inverse spinel MgGa<sub>2</sub>O<sub>4</sub> in Imma by r2SCAN → hole effective mass along a 0.76 m_e, hole effective mass along c 3.9 m_e, hole effective mass along b 16 m_e